Task: estimate the DFT (PBE) result for Fe2 Si1 Tc1 (No. 139).
Answer: calculated band-gap energy 0.00 eV

Task: estimate the r²SCAN+rVV10 result for Cs2Na2H3F (P4/nmm).
Answer: magnetic moment 0.00 μB/atom

Q: What does DFT (r2SCAN) give for Cr1 F5 Zn1 (No. 15)?
A: The density is 4.16 g/cm³, the formation energy with respect to competing phases is 48 meV per atom and the cohesive energy is 4.17 eV/atom.

Task: estimate the GLLB-SC result for 2H-AlN ((10-10) biaxial strain, ε_∥ = +1%, ε_⊥ = 0).
Answer: direction-averaged hole mass m_h (harmonic mean) 0.732 m0

Q: What does self-consistent phonons (a learned potential corrected by r²SCAN, on DFT's structure as the potential relaxed it when warm) give for antifluorite Mg2Sn (temperature: 600)?
A: The minimum static SCPH frequency in the supercell at 600 K with a machine-learned potential corrected to r2SCAN is 46 cm⁻¹, the lowest static phonon frequency among unit-cell-doubling modes at 600 K from SCPH using an r²SCAN-corrected interatomic potential is 56 cm⁻¹, the static frequency of the lowest Γ-point optical phonon at 600 K from SCPH with an r2SCAN-corrected potential is 175 cm⁻¹, the static frequency of the lowest zone-center optical phonon, if polar, at 600 K (SCPH, r2SCAN-corrected potential) is 175 cm⁻¹, the σ^A (600 K, SCPH, r²SCAN-corrected ML potential) is 0.32 and the F_vib(600 K, SCPH, r2SCAN-corrected MLIP) is -154.9 meV per atom.

Q: What does DFT (PBEsol) give for Al2 Ir1 (No. 123)?
A: The in-plane ρλ product is 10.29 10⁻¹⁶ Ω m² and the ρ_0 × λ (∥ c) is 15.87 10⁻¹⁶ Ω m².

Task: estimate the r²SCAN+rVV10 result for Br1 Cl1 F4 Sb2 (No. 6).
Answer: density 4.12 g/cm³, formation energy with respect to competing phases 31 meV per atom and cohesive energy 3.43 eV/atom

Q: What does DFT (PBEsol) give for Fe3 N1 Pt1 (No. 221)?
A: The mean spin polarisation of the phonon-limited current is 54 %, the largest phonon-limited transport spin polarisation along any direction is 54 %, the abs(mean current spin polarization), e–ph scattering only is 54 % and the phonon contribution to the resistivity at room temperature along the best-conducting axis is 23.37 uOhm cm.